Formula & Symmetry & Case & Theory & Remark & Result \\
\hline
V3Si(111) (Pm-3n) on an Al5C3N(0001) (P63/mmc) substrate & - & - & r2SCAN+rVV10 & this method failed a lab check: work of separation & interfacial work of separation 2.87 J/m2 \\
monoclinic Fe2Ta2O7 & C2/m, monoclinic & - & r2SCAN+U & - & net spin moment 0.00 Bohr magnetons per atom \\
trigonal BaCrV2O8 & P-3m1, trigonal & - & DFT-HSE06 & - & largest absolute integrated magnetization in any Cr atomic sphere 1.65 Bohr magnetons \\
monoclinic TaNb7AsP7 & P2, monoclinic & - & DFT-HSE06 & - & density of states N(E) averaged over approximately E_F ± 0.4 eV 0.150 states/eV per atom \\
Ba2BiBr & R-3m & - & DFT-HSE06 & - & computed lowest direct bandgap 1.584 eV; isotropic shear modulus μ (Hill approximation) 11.38 GPa; isotropic Young's modulus in the Voigt–Reuss–Hill (VRH) scheme 28.67 GPa; elastic constant C11 40.14 GPa; elastic constant C12 14.40 GPa; elastic constant C13 13.28 GPa \\
Sr5Te4S & I4/mmm & - & r2SCAN+rVV10 & - & 11 component of the elastic stiffness tensor in Voigt notation 69.2 GPa; 12 component of the elastic stiffness tensor in Voigt notation 33.9 GPa; 13 component of the elastic stiffness tensor in Voigt notation 11.5 GPa; 33 component of the elastic stiffness tensor in Voigt notation 93.7 GPa; 44 component of the elastic stiffness tensor in Voigt notation 17.6 GPa; 66 component of the elastic stiffness tensor in Voigt notation 40.6 GPa \\
rhombohedral Sb4Te3 & R-3m, rhombohedral & under uniaxial strain of -3% in the [11-20] direction & LDA+SOC & doubtful: it relaxed to a cell whose proportions differ from the given one's by over 8% & volume per atom 30.1 Å³ per atom \\
Sc8SbAs3Te4 & R-3m & - & DFT-r2SCAN & - & computed electronic band gap 0.00 eV \\